DFT results

| formula | symmetry | theory | result |
|---|---|---|---|
| Hf3Sn | Pm-3m | r²SCAN | unit cell volume 86.12 Å³; number of formula units Z 1; volume per atom 21.53 Å³ |
| Ta5VC6 | C2/m | r²SCAN+rVV10 | volume of the conventional unit cell (Z = 2) 259.2 Å³ |
| NbS2 | Pa-3 | LDA | unit-cell volume 213.5 Å³; number of atoms in the cell 12 |
| V2AlC | R3m | r²SCAN | cell volume (hexagonal axes) 142.0 Å³; number of formula units Z 3 |
| Ta2NbPd6Al3 | Cmmm | PBEsol | unit cell volume 356.6 Å³; number of atoms in the cell 24 |
| Zr3Ti3BeGe2 | P-62m | PBEsol | conventional cell volume (9 atoms) 154.6 Å³; volume per atom 17.18 Å³ |
| Cu2ZnSiS4 | Pc | N12 | cell volume V 281.6 Å³; number of atoms in the cell 16 |
| CsCl-type RbBr | Pm-3m | PET-MAD-S 1.6 (machine-learned potential) | volume of the conventional unit cell 70.90 Å³; number of atoms in the cell 2 |
| Sr10Fe10O29 | Pmmm | r²SCAN+U | unit cell volume 575.3 Å³; number of formula units Z 1; volume per atom 11.74 Å³ |
| B3PO3 | R3 | r²SCAN | unit-cell volume (hexagonal axes, 21 atoms) 286.0 Å³ |
| Y4SiAs2Se | I-4m2 | MACE-MPA-0 (machine-learned potential) | cell volume V 398.5 Å³; number of formula units Z 2; volume per atom 24.90 Å³ |
| BaLuAgS3 | Cmcm | MACE-MPA-0+D3(BJ) (machine-learned potential) | volume of the unit cell 548.2 Å³; number of formula units Z 4 |